Computed values

| formula | symmetry | case | method | remark | result |
|---|---|---|---|---|---|
| stillwellite-type LaGeBO5 | P31, trigonal | O-site vacancy, site at 0.01 0.06 0.11, multiplicity 3, Wyckoff letter a | HSE06 | further charges may be stable | transition level above valence band (+2/0) 4.22 eV; transition level below conduction band (+2/0) 1.88 eV |
| monoclinic HfO2 | - | pair made of substitutional S on the O site and substitutional Sn on the Hf site | r2SCAN | the host may rearrange around S_O–Sn_Hf(+6); S_O–Sn_Hf(+6) may not be converged; a level of S_O–Sn_Hf may be missing | transition level above valence band (+6/+4) 0.15 eV |
| TeO2 | C2/c | Cr on Te's site | DD-RSH-CAM | - | transition level above valence band (+1/0) 0.02 eV; transition level below conduction band (+1/0) 4.66 eV; transition level above valence band (0/-1) 1.04 eV; transition level below conduction band (0/-1) 3.64 eV; transition level above valence band (-1/-3) 4.29 eV; transition level below conduction band (-1/-3) 0.39 eV |
| Bi2O2S | Pnnm | S vacancy | HSE06 | further charges may be stable | transition level above valence band (+2/+1) 1.58 eV; transition level below conduction band (+2/+1) 0.00 eV; transition level above valence band (+1/0) 1.58 eV; transition level below conduction band (+1/0) 0.00 eV |